crystal & symmetry & functional & calculated band gap, with any spin-orbit shift, less the depth of the self-trapped hole's level [eV] \\
\hline
LaYO$_{2}$(O$_{2}$) & Cm & derived from HSE06, and from the study of self-trapping (r2SCAN, with the carrier's self-interaction removed), with any spin-orbit correction & 3.33 \\